| crystal | space group | functional | result |
|---|---|---|---|
| intermetallic Co7Ni2 | P-31m | r2SCAN | Im ε_inter at ħω = 0.5 eV 78; Im ε_inter at ħω = 0.75 eV 50; Im ε_inter at ħω = 1 eV 36; Im ε_inter at ħω = 1.25 eV 26; Im ε_inter at ħω = 1.5 eV 23; Im ε_inter at ħω = 2 eV 18 |
| intermetallic Mg8NiPt2 | Immm | r2SCAN | Im ε_inter at ħω = 0.5 eV 96; Im ε_inter at ħω = 0.75 eV 58; Im ε_inter at ħω = 1 eV 41; Im ε_inter at ħω = 1.25 eV 24; Im ε_inter at ħω = 1.5 eV 18; Im ε_inter at ħω = 2 eV 14 |
| thallium vanadium oxide TlV2O6 | C2/m | r2SCAN | Im ε_inter at ħω = 3 eV 2.4; Im ε_inter at ħω = 5 eV 4.3 |
| Ta2Se3 | C2/m | r2SCAN+rVV10 | Im ε_inter at ħω = 3 eV 6.1; Im ε_inter at ħω = 5 eV 9.5 |